AlBiK2Te4 (I-42m) by r²SCAN+rVV10 => quadrupole coupling size (Bi) 31.6 MHz, highest NQR line (Bi) 5.27 MHz, field gradient Vzz (Al) -0.34 ×10²¹ V/m², field gradient's asymmetry (Al) 0.00, quadrupole coupling size (Al) 1.22 MHz, highest NQR line (Al) 0.365 MHz
In2CaTe4 (Cccm) by r²SCAN+rVV10 => field gradient Vzz (Ca) -0.94 ×10²¹ V/m², field gradient's asymmetry (Ca) 0.39, quadrupole coupling size (Ca) 0.932 MHz, highest NQR line (Ca) 0.197 MHz, field gradient Vzz (In) -4.42 ×10²¹ V/m², field gradient's asymmetry (In) 0.86
MgSr2S3 (Pnma) by DFT-r2SCAN => field gradient Vzz (Mg) 0.45 ×10²¹ V/m², field gradient's asymmetry (Mg) 0.54, quadrupole coupling size (Mg) 2.17 MHz, highest NQR line (Mg) 0.619 MHz
stannite AZTS, antisite Ag on the Zn sublattice (AgZn), growth conditions giving the lowest defect formation energy by r²SCAN with HSE06 band edges (remark: further charges may be stable) => formation energy with Fermi level at valence band top (charge +1) 1.05 eV, formation energy with Fermi level at valence band top (charge -1) 0.89 eV
PtIrTi2 (P4/mmm) by DFT-r2SCAN => interband ε2 (3 eV) 18, interband ε2 (5 eV) 12
InRbCs2P2 (Ibam), missing P atom (VP) by r²SCAN+rVV10 with HSE06 band edges => unpaired electrons (charge +2) 1, unpaired electrons (charge +1) 0.00, unpaired electrons (charge 0) 1
Sc3CsO5 (Pnma) by DFT-r2SCAN => magnetic moment 0.00 μB/atom
IrCrTi2 (P4/mmm) by DFT-r2SCAN => states at the Fermi level 0.49 per eV per atom
MoTiSr2O6 (C2/m) by r²SCAN+U => formation energy -3.04 eV/atom
SnCs4Ge8 (I4mm) by DFT-HSE06 => computed least direct gap 2.29 eV, computed band gap with spin-orbit coupling 2.16 eV
C11H7NO2 (P-1) by r²SCAN+rVV10 => field gradient Vzz (N) -8.10 ×10²¹ V/m², field gradient's asymmetry (N) 0.19, quadrupole coupling size (N) 4.01 MHz, highest NQR line (N) 3.19 MHz
(10-10) Co2Ru3 surface (P-3m1), 9.1 Å thick film by DFT-r2SCAN => density of states within about 0.2 eV of the Fermi level 1.032 states/eV per atom, spin polarisation near the Fermi level -1.44 %, largest spin moment on one atom 2.067 μB
GaAuZr (P63/mmc) by WC (remark: doubtful: it includes the strain energy of another functional's geometry) => energy relative to the F-43m structure -36.69 meV/atom
ZrTb2Rb2S6 (C2/m) by DFT-HSE06 (remark: 4f levels left out) => computed band gap 2.80 eV
NH4Na2Tl3Be2InAlF14 (P1) by DFT-HSE06 => computed least direct gap 4.71 eV
AlZn2SbTe2 (Cc) by r²SCAN+rVV10 => density 5.19 g/cm³, energy above competing phases 17 meV/atom, cohesive energy 2.90 eV/atom